Within PBE, cubic Laves phase ZrFe₂ is found to have a total magnetic moment of 2.89 μB per formula unit.
tetragonal PrSF (P4/nmm) was studied in PBEsol (remark: other calculations of this phase find no net moment), where its magnetic moment equals 2.00 μB/formula unit.
Within r2SCAN, orthorhombic Sr₂CuGeSi₂ (Fmmm) is found to have a net magnetic moment of 0.00 μB per formula unit.
orthorhombic Y₂Mg₅Ga₂ (Amm2) was studied in r2SCAN, where its magnetic moment equals 0.00 μB per formula unit.
Within r2SCAN, tetragonal Fe₃Co₄Ge (P4/mmm) is found to have a total spin moment of 15.78 μB per formula unit.
La24AcAs23 (I422) was studied in r²SCAN+rVV10, where its total spin moment equals 0.00 μB/formula unit.
orthorhombic NiAsP₄ (Pna2₁) was studied in PBE, where its magnetic moment equals 0.00 μB per formula unit.
Within r²SCANh, triclinic Bi₁₇ScIn₆O₃₆ (P1) is found to have a total spin moment per formula unit of 0.00 μB.
Within rev-vdW-DF2, tetragonal CoPtPd₂ (I4̄m2) (remark: another spin order may be lower) is found to have a total magnetic moment of 2.89 μB per formula unit.
Sr4Ru6O18Cl (I23) was studied in r2SCAN, where its magnetic moment equals 0.83 μB/formula unit.
Within PBE, rhombohedral VHfTaSe₆ (R3) (remark: another spin order may be lower) is found to have a total spin moment per formula unit of 1.84 μB.
rhombohedral Y₄Hf₃MnO₁₄ (R3̄m) was studied in PBE+U (remark: another spin order may be lower), where its net moment per formula unit equals 2.99 μB.